DFT results

When La3YSb3Bi [Immm] is calculated with MACE-MPA-0 (machine-learned potential), the volume of the unit cell (16 atoms) is 551.2 Å³. We ran r2SCAN meta-GGA on Ba2TiSnS6 [P4mm] and found that its unit cell volume is 258.1 Å³ and its number of formula units Z is 1. When RuTiO4 [Cmmm] is calculated with r2SCAN meta-GGA (remark: doubtful), the unit cell volume (Z = 2) is 126.9 Å³. When PtSe [F-43m] is calculated with DFT (PBEsol), the cell volume V is 177.1 Å³, the number of atoms in the cell is 8 and the volume per atom is 22.14 Å³. We ran DFT (PBE) on ZrTaCN [P4/mmm] and found that its unit-cell volume is 47.01 Å³, its number of formula units Z is 1 and its volume per atom is 11.75 Å³. We ran r2SCAN meta-GGA on Nb7Pd14PtAu5 [Cm] and found that its unit-cell volume (Z = 2) is 860.8 Å³. When CrB4 [Immm] is calculated with PET-OMat-S (machine-learned potential), the volume of the conventional unit cell (10 atoms) is 74.21 Å³. When ilmenite-type LiNbO3 [R-3] is calculated with r2SCAN+rVV10, the unit-cell volume (hexagonal axes) is 329.1 Å³, the number of atoms in the cell is 30 and the volume per atom is 10.97 Å³. We ran DFT (PBEsol) on hexagonal CuS and found that its conventional cell volume is 197.5 Å³ and its number of formula units Z is 6. We ran rVV10 on Al3NAs2 [P-3m1] and found that its unit cell volume is 92.78 Å³ and its number of formula units Z is 1. When Sc2MnAgC [P4/mmm] is calculated with BLYP, the volume of the unit cell is 83.71 Å³ and the number of atoms in the cell is 5. We ran r2SCAN meta-GGA on Bi5Ti2O12 [C2/m] and found that its cell volume is 534.3 Å³ and its number of atoms in the cell is 38. We ran DFT (PBEsol) on SrLaAl2Si2 [P-3m1] and found that its volume of the conventional unit cell (Z = 1) is 138.9 Å³ and its volume per atom is 23.15 Å³. When Sr2HfSnO6 [I4/m] is calculated with DFT-LDA, the cell volume (Z = 2) is 260.1 Å³. When orthorhombic BaCO3 [Pnma] is calculated with HSE06 hybrid DFT, the cell volume V is 308.6 Å³, the number of atoms in the cell is 20 and the volume per atom is 15.43 Å³. When Zn3(AsO4)2 [Cmce] is calculated with HSE06 hybrid DFT, the conventional cell volume is 574.1 Å³ and the number of formula units Z is 4.